Calculated properties

tetragonal ordered Cs0.5K0.5CdCl2Br (I4/mmm, tetragonal)
functional: AM05
remark: doubtful: it includes the strain energy of another functional's geometry
mixing energy relative to CsCdCl2Br and KCdCl2Br in the P4/mmm structure: 0.849 meV/atom